Simulation summary

crystal & space group & case & method & remark & result \\
\hline
CsPr2Ag3Te5 & Cmcm & - & DFT-HSE06 & 4f levels left out & calculated band gap 1.54 eV \\
HfCoP & Pnma & electrons & r²SCAN with spin–orbit coupling & The undoped crystal's own electrons and holes change the coefficient by 10 μV/K or more up to 10²⁰ per cm³ at 300 K, up to 10²¹ at 600 K and up to 10²¹ at 900 K, and the second set's often at heavier doping and lower temperature too. Those values hang on the overlap, and on giving electrons and holes the same relaxation time. r2SCAN can close a real gap. HSE06 gives these bands no gap & highest power factor over relaxation time (300 K) 4.3 ×10¹⁰ W/(m K² s); highest power factor over relaxation time (600 K) 14 ×10¹⁰ W/(m K² s); highest power factor over relaxation time (900 K) 18 ×10¹⁰ W/(m K² s) \\
α-Zn2V2O7 & - & native Zn interstitial & DFT-HSE06 & further charges may be stable & transition level above valence band (+2/+1) 2.54 eV; transition level below conduction band (+2/+1) 1.50 eV \\
Cs3Na2I3Cl2 & I4/mmm & - & DFT-HSE06 & - & calculated least direct gap 4.75 eV; calculated band gap with spin-orbit coupling 4.40 eV; calculated least direct gap with spin-orbit coupling 4.40 eV \\